| compound | space group | theory | calculated bandgap energy [eV] |
|---|---|---|---|
| La6As3SeS2 | C2/m | r2SCAN+rVV10 | 0.00 |